First-principles data

Q: What does HSE06 with spin–orbit coupling give for In₄Se₃ (#58)?
A: The intrinsic c-axis conductivity per unit relaxation time (σc/τ) at T = 300 K is 9e-06 ×10¹⁸ per Ω m s, the intrinsic c-axis conductivity per unit relaxation time (σc/τ) at T = 600 K is 0.0073 ×10¹⁸ per Ω m s and the intrinsic c-axis conductivity per unit relaxation time (σc/τ) at T = 900 K is 0.094 ×10¹⁸ per Ω m s.

Q: What does r²SCAN with spin–orbit coupling give for AgAuTeSe₃ (#11) (remark: The undoped crystal's own electrons and holes change the coefficient by 10 μV/K or more up to 10¹⁹ per cm³ at 300 K, up to 10²⁰ at 600 K and up to 10²⁰ at 900 K, and the second set's often at heavier doping and lower temperature too. Those values hang on the overlap, and on giving electrons and holes the same relaxation time. r2SCAN can close a real gap. HSE06 gives these bands a gap of 0.28 eV)?
A: The intrinsic electrical conductivity divided by the relaxation time at 300 K is 1.7 ×10¹⁸ per Ω m s, the intrinsic electrical conductivity divided by the relaxation time at 600 K is 3.9 ×10¹⁸ per Ω m s and the intrinsic electrical conductivity divided by the relaxation time at 900 K is 7.0 ×10¹⁸ per Ω m s.

Q: What does r²SCAN with spin–orbit coupling give for PbSnTe₂ (#160) (remark: The undoped crystal's own electrons and holes change the coefficient by 10 μV/K or more up to 10¹⁹ per cm³ at 300 K, up to 10²⁰ at 600 K and up to 10²⁰ at 900 K, and the second set's often at heavier doping and lower temperature too. Those values, of which some even have their sign reversed, hang on the gap, and on giving electrons and holes the same relaxation time. r2SCAN usually makes a gap too narrow. HSE06 gives these bands a gap of 0.16 eV)?
A: The intrinsic electrical conductivity divided by the relaxation time at 300 K is 1.1 ×10¹⁸ per Ω m s, the intrinsic electrical conductivity divided by the relaxation time at 600 K is 4.7 ×10¹⁸ per Ω m s and the intrinsic electrical conductivity divided by the relaxation time at 900 K is 10 ×10¹⁸ per Ω m s.

Task: estimate the r²SCAN with spin–orbit coupling result for LaPdAs (#194) (remark: The undoped crystal's own electrons and holes change the coefficient by 10 μV/K or more up to 10²⁰ per cm³ at 300 K, up to 10²⁰ at 600 K and up to 10²⁰ at 900 K, and the second set's often at heavier doping and lower temperature too. Those values, of which some even have their sign reversed, hang on the overlap, and on giving electrons and holes the same relaxation time. r2SCAN can close a real gap. HSE06 gives these bands no gap).
Answer: relaxation-time-normalized electrical conductivity of the undoped crystal parallel to the a axis at 300 K 34 ×10¹⁸ per Ω m s, relaxation-time-normalized electrical conductivity of the undoped crystal parallel to the a axis at 600 K 39 ×10¹⁸ per Ω m s, relaxation-time-normalized electrical conductivity of the undoped crystal parallel to the a axis at 900 K 48 ×10¹⁸ per Ω m s, intrinsic c-axis conductivity per unit relaxation time (σc/τ) at T = 300 K 6.3 ×10¹⁸ per Ω m s, intrinsic c-axis conductivity per unit relaxation time (σc/τ) at T = 600 K 8.9 ×10¹⁸ per Ω m s and intrinsic c-axis conductivity per unit relaxation time (σc/τ) at T = 900 K 13 ×10¹⁸ per Ω m s

Q: What does r²SCAN with spin–orbit coupling give for Sr₃SnSe₄ (#25) (remark: The undoped crystal's own electrons and holes change the coefficient by 10 μV/K or more up to 10¹⁸ per cm³ at 900 K, and the second set's often at heavier doping and lower temperature too. Those values hang on the gap, and on giving electrons and holes the same relaxation time. r2SCAN usually makes a gap too narrow. HSE06 gives these bands a gap of 0.98 eV)?
A: The relaxation-time-normalized electrical conductivity of the undoped crystal parallel to the a axis at 600 K is 0.0026 ×10¹⁸ per Ω m s, the relaxation-time-normalized electrical conductivity of the undoped crystal parallel to the a axis at 900 K is 0.063 ×10¹⁸ per Ω m s, the intrinsic c-axis conductivity per unit relaxation time (σc/τ) at T = 600 K is 0.0028 ×10¹⁸ per Ω m s and the intrinsic c-axis conductivity per unit relaxation time (σc/τ) at T = 900 K is 0.063 ×10¹⁸ per Ω m s.

Task: estimate the r²SCAN with spin–orbit coupling result for FeAsP (#14) (remark: The undoped crystal's own electrons and holes change the coefficient by 10 μV/K or more up to 10¹⁹ per cm³ at 600 K and up to 10²⁰ at 900 K, and the second set's often at heavier doping and lower temperature too. Those values, of which some even have their sign reversed, hang on the gap, and on giving electrons and holes the same relaxation time. r2SCAN usually makes a gap too narrow).
Answer: electrical conductivity divided by relaxation time (undoped, third-best conducting axis, 300 K) 7.2e-05 ×10¹⁸ per Ω m s, electrical conductivity divided by relaxation time (undoped, third-best conducting axis, 600 K) 0.053 ×10¹⁸ per Ω m s and electrical conductivity divided by relaxation time (undoped, third-best conducting axis, 900 K) 0.59 ×10¹⁸ per Ω m s

Task: estimate the r²SCAN with spin–orbit coupling result for AgCd₂AlO₄ (#121) (remark: The undoped crystal's own electrons and holes change the coefficient by 10 μV/K or more up to 10¹⁸ per cm³ at 300 K, up to 10²⁰ at 600 K and up to 10²⁰ at 900 K, and the second set's often at heavier doping and lower temperature too. Those values, of which some even have their sign reversed, hang on the gap, and on giving electrons and holes the same relaxation time. r2SCAN usually makes a gap too narrow. HSE06 gives these bands a gap of 1.34 eV).
Answer: intrinsic electrical conductivity divided by the relaxation time at 300 K 0.033 ×10¹⁸ per Ω m s, intrinsic electrical conductivity divided by the relaxation time at 600 K 0.88 ×10¹⁸ per Ω m s and intrinsic electrical conductivity divided by the relaxation time at 900 K 3.0 ×10¹⁸ per Ω m s

Q: What does HSE06 with spin–orbit coupling give for Sr₂MgBiSb (#36)?
A: The relaxation-time-normalized electrical conductivity of the undoped crystal parallel to the a axis at 600 K is 0.0016 ×10¹⁸ per Ω m s, the relaxation-time-normalized electrical conductivity of the undoped crystal parallel to the a axis at 900 K is 0.051 ×10¹⁸ per Ω m s, the ratio of b-axis electrical conductivity to relaxation time at 600 K without doping is 0.00036 ×10¹⁸ per Ω m s, the ratio of b-axis electrical conductivity to relaxation time at 900 K without doping is 0.011 ×10¹⁸ per Ω m s, the intrinsic c-axis conductivity per unit relaxation time (σc/τ) at T = 600 K is 0.00054 ×10¹⁸ per Ω m s and the intrinsic c-axis conductivity per unit relaxation time (σc/τ) at T = 900 K is 0.017 ×10¹⁸ per Ω m s.

Task: estimate the r²SCAN with spin–orbit coupling result for Cu₃AsSe₂S₂ (#42) (remark: The undoped crystal's own electrons and holes change the coefficient by 10 μV/K or more up to 10²¹ per cm³ at 300 K, up to 10²¹ at 600 K and up to 10²¹ at 900 K, and the second set's often at heavier doping and lower temperature too. Those values hang on the overlap, and on giving electrons and holes the same relaxation time. r2SCAN can close a real gap).
Answer: relaxation-time-normalized electrical conductivity of the undoped crystal parallel to the a axis at 300 K 38 ×10¹⁸ per Ω m s, relaxation-time-normalized electrical conductivity of the undoped crystal parallel to the a axis at 600 K 43 ×10¹⁸ per Ω m s, relaxation-time-normalized electrical conductivity of the undoped crystal parallel to the a axis at 900 K 51 ×10¹⁸ per Ω m s, ratio of b-axis electrical conductivity to relaxation time at 300 K without doping 31 ×10¹⁸ per Ω m s, ratio of b-axis electrical conductivity to relaxation time at 600 K without doping 36 ×10¹⁸ per Ω m s and ratio of b-axis electrical conductivity to relaxation time at 900 K without doping 44 ×10¹⁸ per Ω m s

Task: estimate the r²SCAN with spin–orbit coupling result for LiSrSb (#62) (remark: The undoped crystal's own electrons and holes change the coefficient by 10 μV/K or more up to 10¹⁸ per cm³ at 900 K, and the second set's often at heavier doping and lower temperature too. Those values hang on the gap, and on giving electrons and holes the same relaxation time. r2SCAN usually makes a gap too narrow. HSE06 gives these bands a gap of 1.01 eV).
Answer: intrinsic electrical conductivity divided by the relaxation time at 600 K 0.00077 ×10¹⁸ per Ω m s and intrinsic electrical conductivity divided by the relaxation time at 900 K 0.026 ×10¹⁸ per Ω m s

Q: What does r²SCAN with spin–orbit coupling give for SrAu₂SnSe₄ (#23) (remark: The undoped crystal's own electrons and holes change the coefficient by 10 μV/K or more up to 10¹⁸ per cm³ at 900 K, and the second set's often at heavier doping and lower temperature too. Those values hang on the gap, and on giving electrons and holes the same relaxation time. r2SCAN usually makes a gap too narrow. HSE06 gives these bands a gap of 1.28 eV)?
A: The relaxation-time-normalized electrical conductivity of the undoped crystal parallel to the a axis at 600 K is 0.00055 ×10¹⁸ per Ω m s, the relaxation-time-normalized electrical conductivity of the undoped crystal parallel to the a axis at 900 K is 0.018 ×10¹⁸ per Ω m s, the ratio of b-axis electrical conductivity to relaxation time at 600 K without doping is 0.00057 ×10¹⁸ per Ω m s, the ratio of b-axis electrical conductivity to relaxation time at 900 K without doping is 0.020 ×10¹⁸ per Ω m s, the intrinsic c-axis conductivity per unit relaxation time (σc/τ) at T = 600 K is 0.00072 ×10¹⁸ per Ω m s and the intrinsic c-axis conductivity per unit relaxation time (σc/τ) at T = 900 K is 0.029 ×10¹⁸ per Ω m s.

Q: What does r²SCAN with spin–orbit coupling give for Ag6MgF8 (R-3) (remark: The undoped crystal's own electrons and holes change the coefficient by 10 μV/K or more up to 10¹⁸ per cm³ at 600 K and up to 10²⁰ at 900 K, and the second set's often at heavier doping and lower temperature too. Those values, of which some even have their sign reversed, hang on the gap, and on giving electrons and holes the same relaxation time. r2SCAN usually makes a gap too narrow. HSE06 gives these bands a gap of 2.28 eV; The holes are so heavy that they may hop rather than move in bands, which the calculation assumes)?
A: The relaxation-time-normalized electrical conductivity of the undoped crystal parallel to the a axis at 600 K is 0.0021 ×10¹⁸ per Ω m s, the relaxation-time-normalized electrical conductivity of the undoped crystal parallel to the a axis at 900 K is 0.079 ×10¹⁸ per Ω m s, the intrinsic c-axis conductivity per unit relaxation time (σc/τ) at T = 600 K is 0.0019 ×10¹⁸ per Ω m s and the intrinsic c-axis conductivity per unit relaxation time (σc/τ) at T = 900 K is 0.069 ×10¹⁸ per Ω m s.